DFT results

r²SCAN+rVV10 run on lithium yttrium silicide LiYSi (space group P-62m, hexagonal) finished: unit cell volume = 180.2 Å³, number of atoms in the cell = 9
HSE06 hybrid DFT run on Ir2Sn2SeS (space group Pc, monoclinic) finished: unit cell volume = 231.8 Å³, number of atoms in the cell = 12
PET-OMAD-S (machine-learned potential) run on SnGe2SeTe2 (space group P3m1) finished: unit cell volume (Z = 1) = 156.0 Å³
r2SCAN meta-GGA run on Li2B2Se5 (space group C2/c) finished: unit cell volume (Z = 4) = 669.6 Å³
r2SCAN meta-GGA run on intermetallic CaAuSn (space group Imm2, orthorhombic) finished: unit cell volume = 288.0 Å³, number of formula units Z = 4
GGA-PBEsol run on InAlSbAs (space group Pmm2, orthorhombic) finished: unit cell volume = 341.7 Å³, number of formula units Z = 3
r2SCAN meta-GGA run on calcium europium oxide CaEu4O5 (space group I4/m, tetragonal) finished: unit cell volume (Z = 2) = 313.4 Å³
GGA-PBEsol run on lithium platinum antimonide Li2PtSb (space group F-43m, cubic) finished: unit cell volume = 247.2 Å³, number of formula units Z = 4
r2SCAN meta-GGA run on lanthanum cerium nitride La6Ce3N10 (space group C2/m, monoclinic) finished: unit cell volume = 705.3 Å³, number of formula units Z = 2, volume per atom = 18.56 Å³
r2SCAN meta-GGA run on Ti6Ge (space group Cmcm) finished: unit cell volume (112 atoms) = 1856 Å³
r2SCAN meta-GGA run on L12 ScGa3 (space group Pm-3m) finished: unit cell volume (Z = 1) = 68.08 Å³
r2SCAN meta-GGA run on strontium chromium oxide SrCr2O7 (space group P42/nmc, tetragonal) finished: unit cell volume (80 atoms) = 1194 Å³
r2SCAN meta-GGA run on gold aluminum oxide AuAlO2 (space group P3m1, trigonal) finished: unit cell volume = 51.94 Å³, number of formula units Z = 1
GGA-PBEsol run on intermetallic Re3Ir (space group I4/mmm, tetragonal) finished: unit cell volume (8 atoms) = 115.1 Å³, volume per atom = 14.39 Å³
HSE06 hybrid DFT run on strontium tin selenide SrSn2Se3 (space group Immm, orthorhombic) finished: unit cell volume (12 atoms) = 343.8 Å³
MACE-MPA-0 (machine-learned potential) run on rutile HfO2 (space group P42/mnm, tetragonal) finished: unit cell volume = 76.42 Å³, number of formula units Z = 2